Sc$_2$Au$_4$Al$_3$ in Cmce by r2SCAN → absorptive part of the interband relative permittivity at 0.5 eV 96, absorptive part of the interband relative permittivity at 0.75 eV 75, absorptive part of the interband relative permittivity at 1 eV 53, absorptive part of the interband relative permittivity at 1.25 eV 33, absorptive part of the interband relative permittivity at 1.5 eV 21, absorptive part of the interband relative permittivity at 2 eV 14
LaCu$_5$Ga$_2$ in Immm by r2SCAN → absorptive part of the interband relative permittivity at 0.5 eV 104, absorptive part of the interband relative permittivity at 0.75 eV 64, absorptive part of the interband relative permittivity at 1 eV 46, absorptive part of the interband relative permittivity at 1.25 eV 36, absorptive part of the interband relative permittivity at 1.5 eV 24, absorptive part of the interband relative permittivity at 2 eV 9.7
Y2TiPt3Ga4 in P-4m2 by r2SCAN → absorptive part of the interband relative permittivity at 0.5 eV 54, absorptive part of the interband relative permittivity at 0.75 eV 37, absorptive part of the interband relative permittivity at 1 eV 36, absorptive part of the interband relative permittivity at 1.25 eV 37, absorptive part of the interband relative permittivity at 1.5 eV 22, absorptive part of the interband relative permittivity at 2 eV 17
Y6SbAs3P2 in C2/m by r2SCAN → absorptive part of the interband relative permittivity at 3 eV 9.6, absorptive part of the interband relative permittivity at 5 eV 9.1
TmCo₆Ge₆ in P6/mmm by r2SCAN → absorptive part of the interband relative permittivity at 3 eV 15, absorptive part of the interband relative permittivity at 5 eV 14
Pd5Cu2Au4 in C2/m by r2SCAN → absorptive part of the interband relative permittivity at 0.5 eV 90, absorptive part of the interband relative permittivity at 0.75 eV 54, absorptive part of the interband relative permittivity at 1 eV 40, absorptive part of the interband relative permittivity at 1.25 eV 29, absorptive part of the interband relative permittivity at 1.5 eV 23, absorptive part of the interband relative permittivity at 2 eV 16
La3Sc7Pt4 in C2/m by r2SCAN → absorptive part of the interband relative permittivity at 0.5 eV 90, absorptive part of the interband relative permittivity at 0.75 eV 53, absorptive part of the interband relative permittivity at 1 eV 30, absorptive part of the interband relative permittivity at 1.25 eV 26, absorptive part of the interband relative permittivity at 1.5 eV 22, absorptive part of the interband relative permittivity at 2 eV 18
Ni2PdPt in P4/mmm by r2SCAN → absorptive part of the interband relative permittivity at 3 eV 11, absorptive part of the interband relative permittivity at 5 eV 5.2
ScRhAgIn in F-43m by r2SCAN → absorptive part of the interband relative permittivity at 3 eV 11, absorptive part of the interband relative permittivity at 5 eV 6.3
Cu$_2$Au$_4$AlSb in R-3m by r2SCAN → absorptive part of the interband relative permittivity at 3 eV 10, absorptive part of the interband relative permittivity at 5 eV 5.3
Pt$_5$Al in C2/m by r2SCAN → absorptive part of the interband relative permittivity at 0.5 eV 113, absorptive part of the interband relative permittivity at 0.75 eV 64, absorptive part of the interband relative permittivity at 1 eV 47, absorptive part of the interband relative permittivity at 1.25 eV 39, absorptive part of the interband relative permittivity at 1.5 eV 31, absorptive part of the interband relative permittivity at 2 eV 21
La2Au3Ga4Sn in P-4m2 by r2SCAN → absorptive part of the interband relative permittivity at 3 eV 15, absorptive part of the interband relative permittivity at 5 eV 7.2
Ag2AlSn in P4/mmm by r2SCAN → absorptive part of the interband relative permittivity at 3 eV 9.6, absorptive part of the interband relative permittivity at 5 eV 3.1
Ta$_3$W in P2/m by r2SCAN → absorptive part of the interband relative permittivity at 3 eV 17, absorptive part of the interband relative permittivity at 5 eV 16
Sc$_4$Ir$_2$PdGa in R-3m by r2SCAN → absorptive part of the interband relative permittivity at 3 eV 8.2, absorptive part of the interband relative permittivity at 5 eV 14
Ti$_2$Mn$_3$Fe in R-3m by r2SCAN → absorptive part of the interband relative permittivity at 0.5 eV 76, absorptive part of the interband relative permittivity at 0.75 eV 63, absorptive part of the interband relative permittivity at 1 eV 46, absorptive part of the interband relative permittivity at 1.25 eV 41, absorptive part of the interband relative permittivity at 1.5 eV 42, absorptive part of the interband relative permittivity at 2 eV 32
LaPdCuP2 in I-4m2 by r2SCAN → absorptive part of the interband relative permittivity at 0.5 eV 27, absorptive part of the interband relative permittivity at 0.75 eV 18, absorptive part of the interband relative permittivity at 1 eV 15, absorptive part of the interband relative permittivity at 1.25 eV 23, absorptive part of the interband relative permittivity at 1.5 eV 18, absorptive part of the interband relative permittivity at 2 eV 14
ZrCu$_5$ in F-43m by r2SCAN → absorptive part of the interband relative permittivity at 0.5 eV 54, absorptive part of the interband relative permittivity at 0.75 eV 64, absorptive part of the interband relative permittivity at 1 eV 42, absorptive part of the interband relative permittivity at 1.25 eV 34, absorptive part of the interband relative permittivity at 1.5 eV 36, absorptive part of the interband relative permittivity at 2 eV 25
MgRh3In2 in P4/mmm by r2SCAN → absorptive part of the interband relative permittivity at 0.5 eV 28, absorptive part of the interband relative permittivity at 0.75 eV 23, absorptive part of the interband relative permittivity at 1 eV 26, absorptive part of the interband relative permittivity at 1.25 eV 25, absorptive part of the interband relative permittivity at 1.5 eV 23, absorptive part of the interband relative permittivity at 2 eV 18
FeIr$_3$ in Pm-3m by r2SCAN → absorptive part of the interband relative permittivity at 3 eV 17, absorptive part of the interband relative permittivity at 5 eV 8.1
ScIrAl$_5$ in P4/mmm by r2SCAN → absorptive part of the interband relative permittivity at 0.5 eV 30, absorptive part of the interband relative permittivity at 0.75 eV 25, absorptive part of the interband relative permittivity at 1 eV 19, absorptive part of the interband relative permittivity at 1.25 eV 22, absorptive part of the interband relative permittivity at 1.5 eV 25, absorptive part of the interband relative permittivity at 2 eV 20
SrLaMg$_2$ in P4/mmm by r2SCAN → absorptive part of the interband relative permittivity at 3 eV 8.5, absorptive part of the interband relative permittivity at 5 eV 3.1
CaNi$_5$ in Imma by r2SCAN → absorptive part of the interband relative permittivity at 0.5 eV 54, absorptive part of the interband relative permittivity at 0.75 eV 40, absorptive part of the interband relative permittivity at 1 eV 42, absorptive part of the interband relative permittivity at 1.25 eV 28, absorptive part of the interband relative permittivity at 1.5 eV 26, absorptive part of the interband relative permittivity at 2 eV 19
G-phase Hf$_6$Ni$_{16}$Si$_7$ by r2SCAN → absorptive part of the interband relative permittivity at 3 eV 13, absorptive part of the interband relative permittivity at 5 eV 8.2
Ni$_2$Al$_5$ in P6$_3$/mmc by r2SCAN → absorptive part of the interband relative permittivity at 3 eV 16, absorptive part of the interband relative permittivity at 5 eV 9.4
La4Pt3Ag in Pmm2 by r2SCAN → absorptive part of the interband relative permittivity at 3 eV 12, absorptive part of the interband relative permittivity at 5 eV 7.6
NbAu8Al2 in C2/m by r2SCAN → absorptive part of the interband relative permittivity at 3 eV 13, absorptive part of the interband relative permittivity at 5 eV 6.6
Rh$_4$Pd$_5$Ge$_4$ in I4/m by r2SCAN → absorptive part of the interband relative permittivity at 0.5 eV 100, absorptive part of the interband relative permittivity at 0.75 eV 55, absorptive part of the interband relative permittivity at 1 eV 38, absorptive part of the interband relative permittivity at 1.25 eV 28, absorptive part of the interband relative permittivity at 1.5 eV 24, absorptive part of the interband relative permittivity at 2 eV 19
ScRh$_3$Si$_2$ in Imma by r2SCAN → absorptive part of the interband relative permittivity at 0.5 eV 44, absorptive part of the interband relative permittivity at 0.75 eV 48, absorptive part of the interband relative permittivity at 1 eV 32, absorptive part of the interband relative permittivity at 1.25 eV 27, absorptive part of the interband relative permittivity at 1.5 eV 25, absorptive part of the interband relative permittivity at 2 eV 23
perovskite-type Rh<sub>3</sub>PrB by r2SCAN → absorptive part of the interband relative permittivity at 3 eV 16, absorptive part of the interband relative permittivity at 5 eV 10
Zr$_4$VNi$_4$P$_4$ in I4/m by r2SCAN → absorptive part of the interband relative permittivity at 3 eV 16, absorptive part of the interband relative permittivity at 5 eV 11
Ca3In2Ga9 in Immm by r2SCAN → absorptive part of the interband relative permittivity at 0.5 eV 94, absorptive part of the interband relative permittivity at 0.75 eV 46, absorptive part of the interband relative permittivity at 1 eV 31, absorptive part of the interband relative permittivity at 1.25 eV 26, absorptive part of the interband relative permittivity at 1.5 eV 24, absorptive part of the interband relative permittivity at 2 eV 31